We ran r2SCAN shifted to the HSE06 gap on EuReH9 (Cmcm, no. 63) and found that its calculated excess of the optical onset over the energy gap is 0.03 eV, its optical absorption edge at 10 μm⁻¹ (direct transitions only) is 2.84 eV, its direct absorption coefficient at 589 nm is 0.00 per μm and its ideal solar cell efficiency η (thickness L = 0.5 μm, direct absorption) is 11.4 %.
When CsKPb2As2 (P3m1, no. 156) is calculated with r2SCAN shifted to the HSE06 gap with spin–orbit coupling, the calculated excess of the optical onset over the energy gap is 0.08 eV, the optical absorption edge at 10 μm⁻¹ (direct transitions only) is 1.52 eV, the direct absorption coefficient at 589 nm is 23 per μm and the ideal solar cell efficiency η (thickness L = 0.5 μm, direct absorption) is 11.9 %.
We ran r2SCAN shifted to the HSE06 gap on Bi3B7O12 (P-1, no. 2) and found that its calculated excess of the optical onset over the energy gap is 0.38 eV, its optical absorption edge at 10 μm⁻¹ (direct transitions only) is 2.09 eV and its ideal solar cell efficiency η (thickness L = 0.5 μm, direct absorption) is 21.3 %.
When Ba2SnAs2 (P21/c, no. 14) is calculated with r2SCAN+rVV10 shifted to the HSE06 gap, the calculated excess of the optical onset over the energy gap is 0.15 eV, the optical absorption edge at 10 μm⁻¹ (direct transitions only) is 1.37 eV, the direct absorption coefficient at 589 nm is 32 per μm and the ideal solar cell efficiency η (thickness L = 0.5 μm, direct absorption) is 24.1 %.
We ran r2SCAN shifted to the HSE06 gap on Ba2FeScAsO3 (P4/nmm, no. 129) and found that its calculated excess of the optical onset over the energy gap is 0.03 eV, its optical absorption edge at 10 μm⁻¹ (direct transitions only) is 2.23 eV, its direct absorption coefficient at 589 nm is 7.3 per μm and its ideal solar cell efficiency η (thickness L = 0.5 μm, direct absorption) is 31.2 %.
We ran r2SCAN+rVV10 shifted to the HSE06 gap on Sr2YbSbBr3 (P4/mmm, no. 123) and found that its calculated excess of the optical onset over the energy gap is 0.00 eV, its optical absorption edge at 10 μm⁻¹ (direct transitions only) is 2.14 eV, its direct absorption coefficient at 589 nm is 8.9 per μm and its ideal solar cell efficiency η (thickness L = 0.5 μm, direct absorption) is 22.8 %.
We ran r2SCAN+rVV10 shifted to the HSE06 gap on Rb2Cu2SeS (Amm2, no. 38) and found that its calculated excess of the optical onset over the energy gap is 0.02 eV, its optical absorption edge at 10 μm⁻¹ (direct transitions only) is 2.81 eV, its direct absorption coefficient at 589 nm is 0.00 per μm and its ideal solar cell efficiency η (thickness L = 0.5 μm, direct absorption) is 9.6 %.
We ran r2SCAN shifted to the HSE06 gap on AgRhSe2 (R-3m, no. 166) and found that its calculated excess of the optical onset over the energy gap is 0.81 eV, its optical absorption edge at 10 μm⁻¹ (direct transitions only) is 1.81 eV, its direct absorption coefficient at 589 nm is 22 per μm and its ideal solar cell efficiency η (thickness L = 0.5 μm, direct absorption) is 12.0 %.
When FeIF3 (P21/c, no. 14) is calculated with r2SCAN+U shifted to the HSE06 gap, the calculated excess of the optical onset over the energy gap is 0.21 eV, the optical absorption edge at 10 μm⁻¹ (direct transitions only) is 3.01 eV, the direct absorption coefficient at 589 nm is 0.031 per μm and the ideal solar cell efficiency η (thickness L = 0.5 μm, direct absorption) is 14.4 %.
We ran r2SCAN shifted to the HSE06 gap on K2FePu3O12 (C2/m, no. 12) and found that its calculated excess of the optical onset over the energy gap is 0.01 eV, its optical absorption edge at 10 μm⁻¹ (direct transitions only) is 2.27 eV, its direct absorption coefficient at 589 nm is 3.2 per μm and its ideal solar cell efficiency η (thickness L = 0.5 μm, direct absorption) is 21.0 %.
We ran r2SCAN+rVV10 shifted to the HSE06 gap on C4H14Br4N2Pd (P21/c) and found that its calculated excess of the optical onset over the energy gap is 0.04 eV, its optical absorption edge at 10 μm⁻¹ (direct transitions only) is 2.34 eV, its direct absorption coefficient at 589 nm is 0.00 per μm and its ideal solar cell efficiency η (thickness L = 0.5 μm, direct absorption) is 15.2 %.
We ran r2SCAN+rVV10 shifted to the HSE06 gap on Tl3LaY2Se6 (C2/m) and found that its calculated excess of the optical onset over the energy gap is 0.96 eV, its optical absorption edge at 10 μm⁻¹ (direct transitions only) is 3.43 eV, its direct absorption coefficient at 589 nm is 0.00 per μm and its ideal solar cell efficiency η (thickness L = 0.5 μm, direct absorption) is 5.0 %.
We ran r2SCAN+rVV10 shifted to the HSE06 gap on Rb2Ac2PaS6 (C2/m, no. 12) and found that its calculated excess of the optical onset over the energy gap is 0.01 eV, its optical absorption edge at 10 μm⁻¹ (direct transitions only) is 4.79 eV, its direct absorption coefficient at 589 nm is 0.00 per μm and its ideal solar cell efficiency η (thickness L = 0.5 μm, direct absorption) is 13.0 %.
When CaMn3O(PO4)3 (P21/m, no. 11) is calculated with r2SCAN+U shifted to the HSE06 gap, the calculated excess of the optical onset over the energy gap is 0.25 eV, the direct absorption coefficient at 589 nm is 0.00 per μm and the ideal solar cell efficiency η (thickness L = 0.5 μm, direct absorption) is 11.0 %.
When BiFeO4 (I41md, no. 109) is calculated with r2SCAN+U shifted to the HSE06 gap, the calculated excess of the optical onset over the energy gap is 0.80 eV, the optical absorption edge at 10 μm⁻¹ (direct transitions only) is 2.92 eV, the direct absorption coefficient at 589 nm is 2.9 per μm and the ideal solar cell efficiency η (thickness L = 0.5 μm, direct absorption) is 13.9 %.
When AgMgCr2O8 (C2/m, no. 12) is calculated with r2SCAN shifted to the HSE06 gap, the calculated excess of the optical onset over the energy gap is 0.05 eV, the optical absorption edge at 10 μm⁻¹ (direct transitions only) is 1.97 eV and the ideal solar cell efficiency η (thickness L = 0.5 μm, direct absorption) is 20.4 %.
When Rb2BaNpS4 (P2/m, no. 10) is calculated with r2SCAN+rVV10 shifted to the HSE06 gap, the calculated excess of the optical onset over the energy gap is 0.27 eV, the optical absorption edge at 10 μm⁻¹ (direct transitions only) is 3.09 eV, the direct absorption coefficient at 589 nm is 0.00 per μm and the ideal solar cell efficiency η (thickness L = 0.5 μm, direct absorption) is 9.8 %.
We ran r2SCAN+rVV10 shifted to the HSE06 gap on Cs2SiAs2 (Ibam, no. 72) and found that its calculated excess of the optical onset over the energy gap is 0.49 eV, its optical absorption edge at 10 μm⁻¹ (direct transitions only) is 2.62 eV, its direct absorption coefficient at 589 nm is 0.00 per μm and its ideal solar cell efficiency η (thickness L = 0.5 μm, direct absorption) is 12.4 %.
When FeSeS (P2/m, no. 10) is calculated with r2SCAN shifted to the HSE06 gap, the calculated excess of the optical onset over the energy gap is 0.29 eV, the optical absorption edge at 10 μm⁻¹ (direct transitions only) is 2.01 eV, the direct absorption coefficient at 589 nm is 20 per μm and the ideal solar cell efficiency η (thickness L = 0.5 μm, direct absorption) is 22.7 %.
When Sn2WF8 (C2/m) is calculated with r2SCAN+U+rVV10 shifted to the HSE06 gap, the calculated excess of the optical onset over the energy gap is 1.14 eV, the optical absorption edge at 10 μm⁻¹ (direct transitions only) is 4.37 eV, the direct absorption coefficient at 589 nm is 0.18 per μm and the ideal solar cell efficiency η (thickness L = 0.5 μm, direct absorption) is 3.7 %.
When KIn5Br6 (C2/m, no. 12) is calculated with r2SCAN+rVV10 shifted to the HSE06 gap, the calculated excess of the optical onset over the energy gap is 0.04 eV, the optical absorption edge at 10 μm⁻¹ (direct transitions only) is 2.87 eV, the direct absorption coefficient at 589 nm is 0.00 per μm and the ideal solar cell efficiency η (thickness L = 0.5 μm, direct absorption) is 18.2 %.
When RbK2BAs2 (C2/c) is calculated with r2SCAN+rVV10 shifted to the HSE06 gap, the calculated excess of the optical onset over the energy gap is 0.59 eV, the optical absorption edge at 10 μm⁻¹ (direct transitions only) is 2.77 eV, the direct absorption coefficient at 589 nm is 0.00 per μm and the ideal solar cell efficiency η (thickness L = 0.5 μm, direct absorption) is 7.1 %.
When K2TeI6 (potassium hexaiodotellurate) (P21/c, no. 14) is calculated with r2SCAN shifted to the HSE06 gap with spin–orbit coupling, the calculated excess of the optical onset over the energy gap is 0.13 eV, the optical absorption edge at 10 μm⁻¹ (direct transitions only) is 2.23 eV, the direct absorption coefficient at 589 nm is 2.2 per μm and the ideal solar cell efficiency η (thickness L = 0.5 μm, direct absorption) is 20.2 %.
When MnGa2O4 (manganese gallate) (Imma, no. 74) is calculated with r2SCAN+U shifted to the HSE06 gap, the calculated excess of the optical onset over the energy gap is 1.22 eV, the optical absorption edge at 10 μm⁻¹ (direct transitions only) is 4.45 eV, the direct absorption coefficient at 589 nm is 0.48 per μm and the ideal solar cell efficiency η (thickness L = 0.5 μm, direct absorption) is 11.2 %.